CsCl-type CdO by r²SCAN => shortest Cd–O distance 2.50 Å
Rb$_{2}$NaUI$_{6}$ (P2$_{1}$/c, #14) by r²SCAN+U => shortest U–I distance 3.14 Å, shortest Na–I distance 3.18 Å, shortest Rb–I distance 3.68 Å
LaPdTl (P$\bar{6}$2m, #189) by r²SCAN => shortest Pd–Tl distance 2.87 Å, shortest La–Pd distance 3.14 Å
Na5AtBr4 (C2/m) by r²SCAN+rVV10 => shortest Na–Br distance 2.89 Å, shortest Na–At distance 3.16 Å